{"formula": "HfMoSi", "sg": "Pnma, orthorhombic", "xc": "r²SCAN", "formation energy per atom [eV per atom]": -0.74}
{"formula": "Rb4Pr3BiS8", "sg": "R-3m, rhombohedral", "xc": "r²SCAN+rVV10", "formation energy per atom [eV per atom]": -1.82}
{"formula": "Cu3Ni", "sg": "I4/mmm, tetragonal", "xc": "r²SCAN", "formation energy per atom [eV per atom]": 0.03}
{"formula": "C12H10Br2Te", "sg": "I41, tetragonal", "xc": "r²SCAN+rVV10", "formation energy per atom [eV per atom]": -0.01}
{"formula": "ScAu8Zn4", "sg": "I4/mmm", "xc": "r²SCAN", "formation energy per atom [eV per atom]": -0.31}
{"formula": "Mn2Sc2O7", "sg": "Fd-3m", "xc": "r²SCAN", "formation energy per atom [eV per atom]": -2.87}
{"formula": "tavorite V(PO4)F", "xc": "r²SCAN+U", "formation energy per atom [eV per atom]": -2.58}
{"formula": "Hf2N", "sg": "Pnnm", "xc": "r²SCAN", "formation energy per atom [eV per atom]": -1.35}
{"formula": "Cd3Zn3S5Te", "sg": "P3m1, trigonal", "xc": "r²SCAN", "formation energy per atom [eV per atom]": -0.78}
{"formula": "Zr3Nb3Ni16Ge7", "sg": "Fm-3m, cubic", "case": "substitutionally disordered alloy", "xc": "r²SCAN", "formation energy per atom [eV per atom]": -0.49}
{"formula": "rhombohedral graphite (C)", "sg": "R-3m, rhombohedral", "xc": "r²SCAN+rVV10", "formation energy per atom [eV per atom]": 0.00, "lab value": "C (diamond, Fd-3m): formation enthalpy 0.45 kcal/mol (298.16 K, relative to graphite)"}
{"formula": "Co3Ni", "sg": "Pmmn", "xc": "r²SCAN", "formation energy per atom [eV per atom]": -0.01}